First-principles data

compound; symmetry; theory; result
Li2BeC; P4/nmm; DFT-r2SCAN; "crystallographic density D_x 1.96 g cm⁻³; cohesive energy 3.46 eV atom⁻¹"
MnNiPdZn2; P2/m; DFT-r2SCAN; "crystallographic density D_x 8.85 g cm⁻³; E_hull (compound itself excluded from the hull) 42 meV/atom; cohesive energy 3.33 eV atom⁻¹; DOS at the Fermi level 0.31 per eV per atom"